DFT results

According to Boltzmann equation in r²SCAN+rVV10, zinc tin nitride (ZnSnN2) (space group P-4m2) (temperature: 300) has a r²SCAN+rVV10 κl,avg at T = 300 K of 66.2 W m-1 K-1, a lattice contribution to the thermal conductivity along the least conducting axis at 300 K, calculated by solving the BTE with the r²SCAN functional of 57.49 W m-1 K-1, a max-to-min anisotropy ratio of the phonon thermal conductivity at 300 K from r²SCAN BTE calculations of 1.23, an average phonon linewidth-to-frequency ratio at 300 K from the Boltzmann transport equation with r2SCAN of 0.34 % and a wave-like tunneling fraction of the lattice thermal conductivity at 300 K from the Boltzmann transport equation with r2SCAN of 0.12 %.
According to Boltzmann equation in r²SCAN+rVV10, wurtzite CdSe (space group P63mc) (temperature: 300) has a r²SCAN+rVV10 κl,avg at T = 300 K of 5.2 W m-1 K-1, a lattice contribution to the thermal conductivity along the least conducting axis at 300 K, calculated by solving the BTE with the r²SCAN functional of 5.04 W m-1 K-1, a max-to-min anisotropy ratio of the phonon thermal conductivity at 300 K from r²SCAN BTE calculations of 1.10, an average phonon linewidth-to-frequency ratio at 300 K from the Boltzmann transport equation with r2SCAN of 2.72 % and a wave-like tunneling fraction of the lattice thermal conductivity at 300 K from the Boltzmann transport equation with r2SCAN of 1.20 %. Measurements on CdSe (P63mc) find a thermal conductivity of 9 W/(m K) (300 K, approximate).